Task: estimate the r2SCAN+rVV10 result for CuHgSBr (Pmma).
Answer: total spin moment 0.00 μB per formula unit